First-principles data

crystal, symmetry, functional, result
Hf6Co23, Fm-3m, DFT (r2SCAN), μ_Hf -0.27 μ_B
CuMnSbS4, Imma, DFT (r2SCAN), μ_Cu -0.09 μ_B; μ_Mn 3.96 μ_B
Y2Mn3FeSi4, P-4m2, DFT (r2SCAN), μ_Fe 2.38 μ_B
Zr2CuGe, P21/m, DFT (r2SCAN), μ_Cu 0.04 μ_B
Rb3NpV2Se6, C2/m, r2SCAN+rVV10, μ_Np 3.24 μ_B; μ_V 2.19 μ_B
Rb6AgF12, R-3, DFT (r2SCAN), μ_Ag -0.96 μ_B
Sc2MgMn, P4/mmm, DFT (r2SCAN), μ_Sc -0.32 μ_B; μ_Mg -0.05 μ_B; μ_Mn 3.95 μ_B
NaPdH2F8, P-1, r2SCAN+rVV10, μ_Pd 0.36 μ_B